{"compound": "Ba2CuGe2Si", "space_group": "Fmmm", "method": "r²SCAN", "EFG tensor eigenvalue Vzz for Cu [×10²¹ V/m²]": 6.62, "EFG asymmetry parameter η at the Cu site": 0.17, "modulus of the copper nuclear quadrupole coupling e²Qq/h [MHz]": 35.2, "highest nuclear quadrupole resonance frequency of copper [MHz]": 17.7, "EFG tensor eigenvalue Vzz for Ge [×10²¹ V/m²]": 6.53, "EFG asymmetry parameter η at the Ge site": 0.24}
{"compound": "YAl2Ge", "space_group": "P4/mmm", "method": "r²SCAN", "4p orbital population per Ge atom (occupied states)": 2.6, "DOS-weighted average of E − EF over occupied Ge 4p states [eV]": -3.34}
{"compound": "BaPd2InSn", "space_group": "P4/nmm", "method": "r²SCAN", "width of the photon-energy range with hyperbolic dispersion [eV]": 0.00, "average interband ε₂ between 800 and 2500 nm": 39}
{"compound": "chalcopyrite ZnGeP2", "space_group": "I-42d", "system": "point defect v(Ge)", "method": "HSE", "remark": "further charges may be stable", "(1+/2+) CTL above the VBM [eV]": 0.26, "(1+/2+) CTL below the CBM [eV]": 1.63, "(0/1+) CTL above the VBM [eV]": 0.33, "(0/1+) CTL below the CBM [eV]": 1.56, "(2-/0) CTL above the VBM [eV]": 1.72, "(2-/0) CTL below the CBM [eV]": 0.17}
{"compound": "BaAl4S7", "space_group": "Pmn21", "system": "Ba vacancy", "method": "r2SCAN with HSE06 band edges", "remark": "further charges may be stable", "luminescence band width at 300 K for capture of an electron by the defect with charge -1 [eV]": 0.44}
{"compound": "Mg2ScN", "space_group": "R-3m", "method": "DFT-LDA", "formation enthalpy [eV per atom]": -0.54}
{"compound": "monoclinic ZrO2", "system": "point defect v(Zr)", "method": "r2SCAN with HSE06 band edges", "unpaired-electron count n_unp at a net charge of +1": 1, "unpaired-electron count n_unp at a net charge of 0": 0.00, "unpaired-electron count n_unp at a net charge of -1": 1}
{"compound": "Ni(OH)2", "space_group": "Cm", "method": "r2SCAN+U", "spacing between the uppermost valence band and the next one of like spin [eV]": 0.15}